Simulation summary

Al<sub>3</sub>NSb<sub>2</sub> (P3m1)
functional: PET-OMat-S (machine-learned potential)
volume of the unit cell (12 atoms): 278.0 Å³
volume per atom: 23.17 Å³